Calculations on La₂FePdGe₄ (Amm2, No. 38) with r2SCAN yield a hull distance of 34 meV per atom, a cohesive energy of the solid of 4.73 eV per atom, a density of states at the Fermi level of 0.39 per eV per atom, a bare linear specific-heat coefficient γb of 7.36 mJ/(mol K²) and a crystallographic density Dx of 7.32 g/cm3.

Calculations on RhSiSe₃Cl (C2/m, No. 12) with PET-MAD, harmonic, on a structure that the potential relaxed and DFT didn't yield a first phononic band gap edge ratio from a machine-learned interatomic potential (upper/lower, 1 when there is no gap) of 1.42, an EZP (ML potential) of 36.9 meV per atom and a vibrational entropy at 298 K by a learned potential of 199.2 J/(mol K).

Calculations on L21 ScPt₂In with r2SCAN yield a hull distance of 12 meV per atom, a cohesive energy of the solid of 5.46 eV per atom, a density of states at the Fermi level of 0.43 per eV per atom, a bare linear specific-heat coefficient γb of 4.04 mJ/(mol K²), a crystallographic density Dx of 13.01 g/cm3 and an energy of formation including the spin-orbit interaction of -0.972 eV per atom.

Calculations on Ca3Au3Zn2 (Cmcm) with r2SCAN yield a hull distance of 18 meV per atom, a cohesive energy of the solid of 3.12 eV per atom, a density of states at the Fermi level of 0.44 per eV per atom, a bare linear specific-heat coefficient γb of 8.24 mJ/(mol K²), a crystallographic density Dx of 7.79 g/cm3 and an energy of formation including the spin-orbit interaction of -0.705 eV per atom.

With r2SCAN, we obtain for CuZn2InSe4 (I-42m) a constant-volume heat capacity (Cv, 50 K) of 72.0 J/(mol K), a constant-volume heat capacity (Cv, 100 K) of 137.6 J/(mol K), a constant-volume heat capacity (Cv, 200 K) of 180.0 J/(mol K), a constant-volume heat capacity (Cv, 298 K) of 190.4 J/(mol K), a constant-volume heat capacity (Cv, 600 K) of 196.8 J/(mol K) and a constant-volume heat capacity (Cv, 1000 K) of 198.4 J/(mol K).

Calculations on Sc₅Zn₂Sn (I4/mcm, No. 140) with r2SCAN yield a hull distance of 17 meV per atom, a cohesive energy of the solid of 3.74 eV per atom, a density of states at the Fermi level of 0.46 per eV per atom, a bare linear specific-heat coefficient γb of 8.64 mJ/(mol K²), a crystallographic density Dx of 4.62 g/cm3 and an energy of formation including the spin-orbit interaction of -0.450 eV per atom.

Calculations on Sc₄RuCu₂Ga (R-3m, No. 166) with r2SCAN yield a hull distance of 0.0 meV per atom, a cohesive energy of the solid of 4.62 eV per atom, a density of states at the Fermi level of 0.54 per eV per atom, a bare linear specific-heat coefficient γb of 10.24 mJ/(mol K²) and a crystallographic density Dx of 5.75 g/cm3.

With PET-OMAD-S (machine-learned potential), we obtain for MgZnO2 (P-4m2) a direction-averaged CLTE at 300 K of 4.429 ×10⁻⁶ K⁻¹, an average Grüneisen parameter at 300 K of 0.633, a Cp (300 K) of 77.44 J/(mol K) and a S at 298.15 K of 76.44 J/(mol K).

Calculations on LaCu₂As₂O₄Te₂ (C2/m, No. 12) with r2SCAN yield a hull distance of 79 meV per atom, a cohesive energy of the solid of 4.41 eV per atom, a density of states at the Fermi level of 0.18 per eV per atom, a bare linear specific-heat coefficient γb of 4.7 mJ/(mol K²), a crystallographic density Dx of 5.71 g/cm3 and an energy of formation including the spin-orbit interaction of -1.377 eV per atom.

Calculations on Ag₆ThF₁₂ (R-3, No. 148) with r2SCAN yield a hull distance of 80 meV per atom, a cohesive energy of the solid of 3.78 eV per atom, a density of states at the Fermi level of 0.54 per eV per atom, a bare linear specific-heat coefficient γb of 24.3 mJ/(mol K²), a crystallographic density Dx of 6.01 g/cm3 and an energy of formation including the spin-orbit interaction of -2.010 eV per atom.

Calculations on Ca₃Au₄Sn₂ (C2/m, No. 12) with r2SCAN yield a hull distance of 32 meV per atom, a cohesive energy of the solid of 3.70 eV per atom, a density of states at the Fermi level of 0.39 per eV per atom, a bare linear specific-heat coefficient γb of 8.19 mJ/(mol K²), a crystallographic density Dx of 8.94 g/cm3 and an energy of formation including the spin-orbit interaction of -0.770 eV per atom.

When Nb3Si (Pm-3n) is measured, the Sommerfeld coefficient is 24 mJ/(mol K²) (A15). With PBEsol+DMFT, we obtain for Cr3Si-type Nb₃Si a coefficient of the T-linear term in the electronic heat capacity of 13.076 mJ/(mol K²).

With r2SCAN, we obtain for Ti3WRu2 (P4/mmm) a hull distance of 55 meV per atom, a cohesive energy of the solid of 6.30 eV per atom, a density of states at the Fermi level of 0.52 per eV per atom, a bare linear specific-heat coefficient γb of 7.38 mJ/(mol K²), a crystallographic density Dx of 9.83 g/cm3 and an energy of formation including the spin-orbit interaction of -0.529 eV per atom.

With r2SCAN+rVV10, we obtain for IGZO glass (Ga:In:Zn = 55:23:22) (remark: a learned potential made the glass) a vibrational entropy (300 K) of 2.51 k_B per atom and a zero-point energy of 65.9 meV per atom.

With r2SCAN, we obtain for Ca₂Ag₅Zn₁₂ (R-3m, No. 166) a hull distance of 36 meV per atom, a cohesive energy of the solid of 2.07 eV per atom, a density of states at the Fermi level of 0.31 per eV per atom, a bare linear specific-heat coefficient γb of 13.9 mJ/(mol K²) and a crystallographic density Dx of 7.23 g/cm3.

With PET-OMAD-S (machine-learned potential), we obtain for WGe2 (I4/mmm) a softest optical mode frequency at q = 0 (negative if unstable) of 166.9 cm^-1, a direction-averaged CLTE at 300 K of 8.801 ×10⁻⁶ K⁻¹, a basal-plane linear expansion coefficient α⊥ at 300 K of 8.896 ×10⁻⁶ K⁻¹, a linear thermal expansivity along c at 300 K of 8.610 ×10⁻⁶ K⁻¹, an average Grüneisen parameter at 300 K of 1.886 and a Cp (300 K) of 71.40 J/(mol K).